Task: estimate the DFT (r2SCAN) result for Li4MgHf15N20 (space group P4/m).
Answer: unit cell volume (Z = 1) 443.6 Å³

Q: What does r2SCAN+rVV10 give for TlBa22BiTh8S56 (space group Cm)?
A: The unit cell volume is 4951 Å³ and the number of atoms in the cell is 176.